Calculated properties

According to r2SCAN+rVV10, CaEu$_{2}$Te$_{3}$ in #164 has a magnetic moment of 2.33 μB per atom. At the r²SCAN level, NbMoAl6 in P4/mmm shows a unscreened plasma energy of free electrons of 1.70 eV, a lowest plasmon of 18.22 eV, a sunlight absorbed by an opaque piece of 50 %, a daylight through a 10 nm film of 17 % and a mean interband ε2 from 800 to 2500 nm of 16. At the r²SCAN level, La$_{2}$SbO$_{2}$ in #139 shows a colour CIELAB (L*) of 42, a colour CIELAB (a*) of 28, a colour CIELAB (b*) of -12 and a colour CIELAB (C*) of 31. At the r²SCAN level, Ti4CN3 in Pm-3m shows a mean linear thermal expansion (100 K) of 2.3 ppm/K, a mean linear thermal expansion (200 K) of 5.4 ppm/K, a mean linear thermal expansion (300 K) of 7.1 ppm/K, a mean linear thermal expansion (400 K) of 8.0 ppm/K, a mean linear thermal expansion (500 K) of 8.5 ppm/K and a mean linear thermal expansion (700 K) of 9.0 ppm/K. At the r²SCAN level, an YbNi(001) slab in #62 (YbNi-terminated, with YbNi beneath) shows a moment within spheres of topmost atoms (Yb) of 0.26 μB. According to r2SCAN+U, MnZrNbO$_{6}$ in #102 has a mean Bader charge (Mn) of 1.90 e, a mean Bader charge (Zr) of 2.70 e, a mean Bader charge (Nb) of 2.89 e and a mean Bader charge (O) of -1.25 e. According to r2SCAN with HSE06 band edges, the Zn vacancy in BeZnGe$_{2}$As$_{4}$ in #82 (at the allowed chemical potentials that minimize its formation energy) has a formation energy with Fermi level in mid gap of 1.32 eV. At the r²SCAN level, TlLaThTiO6 in P4/nmm shows a volume of 15.4 Å³ per atom. According to r²SCAN, Na$_{4}$CaPbIn$_{2}$SeS$_{7}$ in #6 has a volume of 22.2 Å³ per atom. According to r²SCAN, Zr$_{3}$Fe$_{8}$Zn in #160 (magnetic ordering: ferromagnetic) (remark: doubtful: it includes the strain energy of another functional's geometry) has a formation energy of -0.10 eV per atom. According to r2SCAN+rVV10 with HSE06 band edges, the Ca vacancy in CaAl$_{2}$Te$_{4}$ in #125 has a unpaired electrons (charge +1) of 1, a unpaired electrons (charge 0) of 0.00 and a unpaired electrons (charge -2) of 0.00. According to r²SCAN, Ag$_{3}$OsCl$_{2}$F$_{6}$ in #12 has a distance to the next valence band of its spin of 0.00 eV. At the r2SCAN+rVV10 level, SrPd$_{2}$Bi$_{2}$ in #12 shows a states at the Fermi level of 0.40 per eV per atom. According to r²SCAN, Ca6In5Ge in Cmmm has a mean Bader charge (Ca) of 1.31 e, a mean Bader charge (In) of -1.21 e and a mean Bader charge (Ge) of -1.81 e. At the r²SCAN level, KNiIO$_{6}$ (potassium nickel(IV) periodate) in #149 (temperature: 600 K) shows a median free path (heat carriers) of 11 nm, a median speed (heat carriers) of 3.0 km/s and a median lifetime (heat carriers) of 3.7 ps. At the r²SCAN level, Ra$_{2}$Mn$_{3}$Sb$_{2}$O$_{2}$ in #139 shows a volume of 23.2 Å³ per atom.